{"formula": "HgPbSnO2Cl2", "sg": "Cm, no. 8", "xc": "r2SCAN", "enthalpy of formation [eV atom⁻¹]": -1.11}
{"formula": "AlZnPd2Sr2", "sg": "Ibam, no. 72", "xc": "r2SCAN", "enthalpy of formation [eV atom⁻¹]": -0.58}
{"formula": "MoVO5", "sg": "Cm, no. 8", "xc": "r2SCAN+U", "enthalpy of formation [eV atom⁻¹]": -2.10}
{"formula": "Mg2GeSiP4", "sg": "I-4", "xc": "PBEsol", "enthalpy of formation [eV atom⁻¹]": -0.36}
{"formula": "Fe2Sb3", "sg": "R-3c, no. 167", "xc": "r2SCAN", "enthalpy of formation [eV atom⁻¹]": 0.11}
{"formula": "YW2MoO8", "sg": "P2/c", "xc": "r2SCAN+U", "enthalpy of formation [eV atom⁻¹]": -2.49}
{"formula": "RaAl2Br6", "sg": "R3", "xc": "rVV10", "enthalpy of formation [eV atom⁻¹]": -1.60}
{"formula": "K2CsAs", "sg": "Fm-3m, no. 225", "xc": "r2SCAN+rVV10", "enthalpy of formation [eV atom⁻¹]": -0.48}
{"formula": "Ga3AlPt4Mg2", "sg": "C2, no. 5", "xc": "PET-OMAD-S (machine-learned potential)", "enthalpy of formation [eV atom⁻¹]": -0.70}
{"formula": "CsSCN", "sg": "Pnma", "lab value": "formation enthalpy = -50 kcal/mol (298 K, thiocyanate)", "xc": "r2SCAN+rVV10", "enthalpy of formation [eV atom⁻¹]": -0.58}
{"formula": "PtMo", "sg": "Pmma, no. 51", "xc": "vdW-DF-cx", "enthalpy of formation [eV atom⁻¹]": -0.35}
{"formula": "CuMgSc", "sg": "P-62m, no. 189", "xc": "r2SCAN", "enthalpy of formation [eV atom⁻¹]": -0.15}
{"formula": "Ni4As3Se5", "sg": "R3", "xc": "r2SCAN+rVV10", "enthalpy of formation [eV atom⁻¹]": -0.32}
{"formula": "C15 Fe2Pr", "xc": "r2SCAN", "enthalpy of formation [eV atom⁻¹]": 0.22}
{"formula": "Au3Pd2Sc3", "sg": "P-62m, no. 189", "xc": "r2SCAN", "enthalpy of formation [eV atom⁻¹]": -0.85}
{"formula": "Al3Zn6Ag", "sg": "P-3m1, no. 164", "xc": "r2SCAN", "enthalpy of formation [eV atom⁻¹]": 0.01}
{"formula": "K4P21I", "sg": "Cmcm", "xc": "r2SCAN+rVV10", "enthalpy of formation [eV atom⁻¹]": -0.35}
{"formula": "AlSO2Cl3", "sg": "P-1, no. 2", "xc": "r2SCAN+rVV10", "enthalpy of formation [eV atom⁻¹]": -1.57}
{"formula": "Mg3Ga", "sg": "I4/mmm", "xc": "MACE-MPA-0 (machine-learned potential)", "enthalpy of formation [eV atom⁻¹]": -0.07}
{"formula": "ordered Cs0.5Rb0.5O", "sg": "C2, no. 5", "case": "C2 order with 62% unlike pairs", "xc": "PBEsol", "enthalpy of formation [eV atom⁻¹]": -1.10}
{"formula": "Au3Pd12Ge", "sg": "P4/mmm, no. 123", "xc": "r2SCAN", "enthalpy of formation [eV atom⁻¹]": -0.13}
{"formula": "Al3Ni2Co3Ti2", "sg": "P4mm, no. 99", "xc": "PET-OMat-S (machine-learned potential)", "enthalpy of formation [eV atom⁻¹]": -0.53}
{"formula": "SrCdIn2Ge", "sg": "I4mm", "xc": "HSE06", "enthalpy of formation [eV atom⁻¹]": -0.30}
{"formula": "TlBSe3", "sg": "Cc, no. 9", "xc": "r2SCAN", "enthalpy of formation [eV atom⁻¹]": -0.30}